DFT results

r²SCAN+rVV10, for the best-conducting or the mean polarisation run on rhombohedral Ba3La2Ge2S4 [No. 166] (remark: above a zero of ε1 at 1.40 eV that is too damped to count) finished: lowest plasmon resonance energy (max-conductivity or avg. polarization) = 11.77 eV
r²SCAN+rVV10 run on monoclinic Ba6BiSb2Br3 [No. 12] finished: antimony 5s occupation number per atom = 1.8, mean energy of the filled antimony 5s states measured from the valence band edge = -7.45 eV, antimony 5p occupation number per atom = 5.0, mean energy of the filled antimony 5p states measured from the valence band edge = -0.62 eV, bromine 4p occupation number per atom = 5.8, mean energy of the filled bromine 4p states measured from the valence band edge = -4.47 eV
r²SCAN-L run on trigonal TaNb2SiC4 [No. 156], N-for-C substitution (next to 3 Nb and 1 Si), 1 out of 16 finished: substitution energy = -1.72 eV
PBEsol+DMFT at 600 K with U = 4.5 eV and J = 0.4 eV run on tetragonal Na4RuO4 [No. 87], u: 4.5, j: 0.4, double counting: following, bands: pbesol, kelvin: 600 finished: magnetic-ion character at the poorer band edge in DMFT, set to 0 if gapless or if a wide band determines the gap = 0.00 %
DFT-r2SCAN run on monoclinic Sr4Pd2Ag5 [No. 10] finished: Fermi-level density of states = 0.37 per eV per atom
HSE06+D3 run on orthorhombic indium(I) iodide [No. 63] finished: calculated direct gap Eg^dir = 1.45 eV, calculated band gap with SOC = 1.27 eV, density = 5.82 g/cm³ [lab value: density = 5.32 g/cm³]
DFT-r2SCAN run on rhombohedral CaFe2Ti2(PO4)6 [No. 146] finished: E_hull = 34 meV/atom, cohesive energy Ec = 5.59 eV atom⁻¹, density = 3.14 g/cm³
DFT-r2SCAN run on orthorhombic Tl2CdCl4 [No. 55] finished: electronic band gap at the r2SCAN level without SOC = 3.29 eV
PET-OMAD-S (machine-learned potential) run on cubic La6Al2CO [No. 225] finished: V/N = 26.3 Å³/atom
DD-r²SCANH run on monoclinic calcium metaphosphate [No. 14] finished: calculated band gap Eg = 9.97 eV
B3LYP run on zinc-blende InAs [F-43m] finished: T_Debye = 249 K [lab value: Debye temperature = 262 K]
DFT-r2SCAN run on monoclinic zinc azide [No. 5], (100)-oriented surface, terminated by N over N, N and Zn finished: outward relaxation of surface N atoms relative to the slab center = -1.38 Å
r²SCAN+rVV10 run on rhombohedral Rb4Ce3MnS8 [No. 166] finished: μ0M = 0.15 T, Fermi-level spin polarization = 33 %
PET-OMat-S (machine-learned potential) run on trigonal Nb5TiCN5 [No. 156] finished: isotropic shear modulus μ (Hill approximation) = 187.8 GPa, E_VRH = 463.9 GPa, elastic stiffness constant C11 = 529.9 GPa, elastic stiffness constant C12 = 162.4 GPa, elastic stiffness constant C13 = 139.3 GPa, elastic stiffness constant C33 = 700.9 GPa
DFT-r2SCAN run on rhombohedral Ca3Ni7Ga2 [No. 166] finished: formation energy = -0.28 eV atom⁻¹
r²SCAN+rVV10 with HSE06 band edges run on hexagonal Cs2Ni3S4 [No. 194], Sr-for-Cs substitution, in the growth limit that most favours this defect (remark: further charges may be stable) finished: defect formation energy with EF halfway between the VBM and CBM = 1.80 eV
r²SCAN+D3(BJ) run on monoclinic C10H8BrSb3O2 [No. 11] (remark: doubtful) finished: me* = 2.13 m_e
PET-MAD-S 1.6 (machine-learned potential) run on monoclinic In4HgS3 [No. 13] finished: V/N = 23.7 Å³/atom
DFT-r2SCAN run on tetragonal SrIrAl4Si2 [No. 123] finished: second-order elastic constant C11 = 177 GPa, second-order elastic constant C12 = 58.4 GPa, second-order elastic constant C13 = 63.8 GPa, second-order elastic constant C33 = 168 GPa, second-order elastic constant C44 = 65.8 GPa, second-order elastic constant C66 = 56.7 GPa
PBEsol+DMFT run on TaMn4Au [F-43m] finished: largest long-lived d-shell local moment in the paramagnetic state = 0.865 μB, maximum equal-time d-shell moment = 2.178 μB, mass enhancement factor = 2.015
DFT (LDA) run on Cd3Hg3Se5Te [P3m1] finished: calculated band gap Eg = 0.00 eV
r²SCAN+rVV10 with HSE06 band edges run on B6As (10-11) [R-3m] with a PrPt2 (110) [Fd-3m] overlayer (remark: this method failed a lab check: a barrier's change between two metals on one substrate; 4f levels left out) finished: ΦBn = 2.02 eV, ΦBp = 1.37 eV
SevenNet-0 (machine-learned potential) run on MoN [P63/mmc], +2.4% biaxial strain in the (11-20) plane (remark: without LO-TO splitting) finished: highest phonon wavenumber at q = 0 (without LO–TO splitting) = 471 cm⁻¹
DFT-PBEsol run on Sc3Ni [Cmcm], -4.5% biaxial strain in the (001) plane finished: V/N = 19.0 Å³/atom